First-principles data

formula	symmetry	theory	result
ordered Ge₀.₅Si₂Sn₀.₅C₂	R3m, rhombohedral	SevenNet-0 (machine-learned potential)	unit cell volume (hexagonal axes) 401.7 Å³; number of atoms in the cell 30; volume per atom 13.39 Å³
In2Ga4AsP3Sb2	C2	HSE06	unit cell volume (Z = 2) 605.1 Å³; volume per atom 25.21 Å³